First-principles data

Q: What does r2SCAN+rVV10 give for Ba2AuO3 [Cmcm]?
A: The magnetic moment is 0.00 μB per formula unit.

Task: estimate the DFT-r2SCAN result for K₂CdSnO₄ [I4̄].
Answer: magnetic moment 0.00 μB per formula unit

Q: What does LAK give for Cr₂TiNbHf₂N₆ [C2] (remark: another spin order may be lower)?
A: The magnetic moment is 4.62 μB per formula unit.

Task: estimate the DFT-r2SCAN result for AgZn2WO6 [P21/c].
Answer: magnetic moment 0.00 μB per formula unit

Q: What does r2SCANh give for GaAl₃O₆ [Ia3̄]?
A: The magnetic moment is 0.00 μB per formula unit.

Task: estimate the r2SCAN+rVV10 result for RbBiO₃ [Cmmm].
Answer: magnetic moment 0.00 μB per formula unit

Task: estimate the DFT-HSE06 result for HfTiTaNb₃O₈N₄ [P2₁].
Answer: magnetic moment 0.00 μB per formula unit

Task: estimate the r2SCAN+D4 result for Zr2AsTe2 [R-3m].
Answer: magnetic moment 0.00 μB per formula unit